Calculated properties

Calculations on Ag5ZnAl2 (Pbam, no. 55) with r2SCAN yield an interband ε2 (0.5 eV) of 35, an interband ε2 (0.75 eV) of 22, an interband ε2 (1 eV) of 15, an interband ε2 (1.25 eV) of 20, an interband ε2 (1.5 eV) of 24 and an interband ε2 (2 eV) of 24.
With r2SCAN, we obtain for Ca7Rh20B14 (Fmmm, no. 69) an interband ε2 (3 eV) of 11 and an interband ε2 (5 eV) of 7.2.
Calculations on SrPdSn2Si (I4mm) with r2SCAN yield an interband ε2 (3 eV) of 17 and an interband ε2 (5 eV) of 5.1.
Calculations on Zr9Mo4Ir (P63/mmc, no. 194) with r2SCAN yield an interband ε2 (0.5 eV) of 120, an interband ε2 (0.75 eV) of 75, an interband ε2 (1 eV) of 56, an interband ε2 (1.25 eV) of 44, an interband ε2 (1.5 eV) of 37 and an interband ε2 (2 eV) of 26.
With r2SCAN, we obtain for Ag5GaAl6 (C2/m, no. 12) an interband ε2 (0.5 eV) of 150, an interband ε2 (0.75 eV) of 85, an interband ε2 (1 eV) of 51, an interband ε2 (1.25 eV) of 37, an interband ε2 (1.5 eV) of 29 and an interband ε2 (2 eV) of 19.
Calculations on Cu5Ge2 (R-3m, no. 166) with r2SCAN yield an interband ε2 (3 eV) of 14 and an interband ε2 (5 eV) of 7.0.
Calculations on ScCuBeP2 (P3m1) with r2SCAN yield an interband ε2 (3 eV) of 12 and an interband ε2 (5 eV) of 9.3.
With r2SCAN, we obtain for MnNi9Si2 (P4/mmm, no. 123) an interband ε2 (0.5 eV) of 73, an interband ε2 (0.75 eV) of 69, an interband ε2 (1 eV) of 52, an interband ε2 (1.25 eV) of 42, an interband ε2 (1.5 eV) of 38 and an interband ε2 (2 eV) of 27.